Simulation summary

Q: What does r2SCAN give for Hf₆PtSn₂ (space group P-62m)?
A: The shear modulus of elasticity is 64 GPa and the Young's modulus of elasticity is 165 GPa.

Q: What does r2SCAN-L give for ThSiSe (space group I4/mmm)?
A: The calculated band gap is 0.00 eV.

Task: estimate the r2SCAN + SOC result for holes in YScF₆ (space group Fm-3m).
Answer: maximum S²σ/τ at room temperature 33 ×10¹⁰ W/(m K² s), maximum S²σ/τ at 600 K 44 ×10¹⁰ W/(m K² s) and maximum S²σ/τ at 900 K 47 ×10¹⁰ W/(m K² s)

Task: estimate the HSE06 result for NaCuMnSe₂ (space group P3m1).
Answer: calculated band gap 1.49 eV

Q: What does r2SCAN give for MgZnGeO₄ (space group Imma)?
A: The electron DOS mass m_de is 0.30 m0, the conduction-band effective DOS at room temperature is 4.1e+18 per cm³, the splitting between the lowest and second-lowest conduction bands is 1.70 eV, the effective mass of a hole (m*_h) is 2.1 m0, the hole DOS effective mass is 6.6 m0 and the effective density of states at the valence band edge at room temperature is 4.2e+20 per cm³.

Task: estimate the SCAN result for V₂CSb (space group P6₃/mmc).
Answer: DOS within ~0.2 eV of E_F 0.906 states/eV per atom

Task: estimate the r2SCAN result for LaIrGe (space group Pnma).
Answer: abs(C_Q) for Ge 23.5 MHz and highest NQR transition frequency for Ge 3.78 MHz

Q: What does vdW-DF2 give for ordered CsVBr₂.₅Cl₀.₅ (space group Amm2) (remark: not the ground state)?
A: The volume per atom is 33.7 Å³ per atom.

Task: estimate the r2SCAN result for Bi₄O₅F₂ (space group P-1).
Answer: hole mass m_h at 23 degrees from [011] 0.49 m0, hole effective mass at 29° from the a* axis 2.5 m0 and effective hole mass at 21 degrees from the direction perpendicular to the a–c plane 5.6 m0

Task: estimate the r2SCAN+U+rVV10 result for NaMn₅Br₁₂ (space group C2/m).
Answer: Mn–Br nearest-neighbor distance 2.59 Å and Na–Br nearest-neighbor distance 2.85 Å

Task: estimate the HSE06 result for Ba₂TiSeS₃ (space group Immm).
Answer: calculated smallest direct gap 0.66 eV, calculated band gap including spin-orbit coupling 0.40 eV and calculated direct band gap with SOC 0.61 eV

Q: What does r2SCAN+rVV10 give for Fm-3m Al(111) on P-6m2 WN(0001)?
A: The work of separation per unit area is 5.30 J/m², the smallest cross-interface atomic separation is 2.74 Å and the Φ(Al) − Φ(WN) is -1.16 eV.